Mg6GeO8 [Fm-3m, No. 225] by DFT-r2SCAN => Frohlich coupling (hole) 5.3, Frohlich coupling (electron) 1.7
C49-TiSi2 on SiGe(001) by DFT-r2SCAN => interface energy 1.55 J/m²
VCr4Ga [C2/m, No. 12] by DFT-r2SCAN => formation energy -0.06 eV per atom
Sr2MnNbO6 [I4/m, No. 87] by r2SCAN+U => Curie Weiss temperature -41 K
HfZr2NiIr2Al3 [Amm2, No. 38] by DFT-r2SCAN => states at the Fermi level per eV per atom of its element (Hf 5d) 0.42, states at the Fermi level per eV per atom of its element (Zr 4d) 0.48, states at the Fermi level per eV per atom of its element (Ni 3d) 0.29, states at the Fermi level per eV per atom of its element (Ir 5d) 0.39, states at the Fermi level per eV per atom of its element (Al 3p) 0.30
Nb2Te2Se [C2/m] by DFT-r2SCAN => elastic constant (C44) 59.1 GPa, elastic constant (C55) 34.1 GPa, elastic constant (C66) 46.6 GPa, elastic constant (C15) -21.3 GPa, elastic constant (C25) -16.3 GPa, elastic constant (C35) -27.7 GPa
SrBi2F8 [C2/m, No. 12], positive charge carriers (holes) by HSE06 with spin–orbit coupling => Seebeck coefficient at 600 K (doping 1e+18 per cm³) 711 μV/K, Seebeck coefficient at 600 K (doping 1e+19 per cm³) 512 μV/K, Seebeck coefficient at 600 K (doping 1e+20 per cm³) 316 μV/K, Seebeck coefficient at 600 K (doping 1e+21 per cm³) 130 μV/K
α-KB3H8 by DFT-r2SCAN => formation energy -0.26 eV per atom
Li3Pb2Lu3Te8 [R-3m, No. 166] by r2SCAN+rVV10, with independent particles => film's extinction coefficient k at 248 nm 2.03, film's refractive index n at 248 nm 1.80
Fe5B2P [I4/mcm, No. 140] by DFT-r2SCAN => highest mode slope 1.9 cm-1/GPa, highest mode Gruneisen parameter 0.57, least Gruneisen parameter of modes from 50 cm-1 0.48, bulk modulus 205 GPa
ordered Sr0.5Ca0.5AuP [Imm2, No. 44] by PET-OMat-S (machine-learned potential) => formation energy -0.90 eV per atom
LiHgPS4 [I-4, No. 82], at 300 K by DFT-r2SCAN => cubic forces at classical thermal displacements percent of harmonic 19, four phonon percent of heat carrying phonons scattering 35, tunnelling percent of conductivity 18
CaAl2O4-II, nitrogen dopant on an oxygen site (NO), site 4e at 0.21 0.07 0.04, in the growth that favours it most by r2SCAN with HSE06 band edges => formation energy with Fermi level in mid gap 2.32 eV
Sc4GeSeS2 [P2/m, No. 10] by DFT-r2SCAN => mean Bader charge (Sc) 1.63 e, mean Bader charge (Ge) -1.90 e, mean Bader charge (Se) -1.45 e, mean Bader charge (S) -1.58 e
GeSiC2 [Pmc21] by DFT-r2SCAN => shear modulus 181 GPa, Young's modulus 421 GPa
K7BaLu2B15O30 [R32] by DFT-r2SCAN => mean Bader charge (K) 0.88 e, mean Bader charge (Ba) 1.66 e, mean Bader charge (Lu) 2.30 e, mean Bader charge (B) 2.41 e, mean Bader charge (O) -1.62 e
Zr2ZnIn [I4/mmm], (100) surface, 6.5 Å film by DFT (LDA) => density of states within about 0.2 eV of the Fermi level 1.150 states/eV per atom
Pca21 ZrO2(100) on Fm-3m SrO(100) by r2SCAN+rVV10 with HSE06 band edges => valence offset (film less substrate) -0.887 eV, conduction offset (film less substrate) -0.161 eV
NiGeTeO6 [P-31c, No. 163] by r2SCAN+U => volume 10.6 Å³ per atom
film of CuAu3(100) (Pm-3m) on zinc aluminum telluride (100) (I-4) by r2SCAN+rVV10 (remark: this method failed a lab check: work of separation) => work of separation 1.23 J/m²
ordered NaBr0.25Cl0.75 [Amm2, No. 38], on the lattice of Ag4BrCl3 by HSE06+BSE => binding energy of the lowest direct exciton 1.157 eV, energy of the lowest bright exciton 4.678 eV, refractive index at 589 nm with excitons 1.682
Cu2AlTeSe2 [Cmc2_1, No. 36] by DFT-HSE06 => theoretical band gap 0.00 eV
CaHgF4 [P4/mmm, No. 123], 1 + 1 superlattice by PET-MAD-S 1.6 (machine-learned potential) => bulk modulus 93 GPa
C10H28ClN5O11S [C2, No. 5] by r2SCAN+rVV10 => elastic constant (C46) 2.6 GPa